Formula	Space group	Method	Result
BaHf(PO4)2	C2/m	r²SCAN	density ρ 4.69 g/cc; E<sub>compound</sub> − E<sub>competing</sub> phases -15 meV atom⁻¹; cohesive energy E<sub>c</sub> 6.26 eV per atom
hexagonal lithium iodate	#173	HSE06	calculated E<sub>g</sub> (direct) 5.27 eV
orthorhombic GaIr<sub>3</sub>Se<sub>5</sub>	#31	HSE06	calculated energy gap 0.67 eV
hexagonal calcium diboride	#191	r²SCAN	cell volume per atom 12.2 Å^3/atom
SrGaGeH	P3m1	PBE	calculated energy gap 0.49 eV
tetragonal LaAgAs<sub>2</sub>	#129	PBEsol	total magnetic moment per atom 0.00 μB/atom
cubic ordered Mg<sub>0.5</sub>Zn<sub>0.5</sub>Ir	#225	a learned potential, at 300 K with vibrations, on a structure that the potential relaxed and DFT didn't	volume at 300 K from a machine-learned potential including vibrational effects 14.16 Å^3/atom
tetragonal Cu<sub>2</sub>GaAlTe<sub>4</sub>	#121	the Wannier-Mott model (on r2SCAN's masses and permittivity)	a<sub>exc</sub> (Wannier-Mott) 79.1 Å; Wannier-Mott exciton binding energy 0.009 eV
rhombohedral calcium nitride chloride	#166	vdW-DF2	lowest ω<sub>opt</sub>(Γ) (< 0 if imaginary) 122.9 1/cm
monoclinic VNi<sub>4</sub>P<sub>16</sub>	#15	r²SCAN	cell volume per atom 14.3 Å^3/atom
trigonal Ba<sub>3</sub>Ga<sub>3</sub>SbSi<sub>2</sub>O<sub>14</sub>	#150	r²SCAN	heat of formation -2.69 eV per atom
ZrSnO4	Pnc2	r²SCAN	electronic dielectric constant 4.42; frequency of the lowest Γ-point optical mode 128 1/cm; highest zone-centre phonon wavenumber with the longitudinal-optical (LO) correction 770 1/cm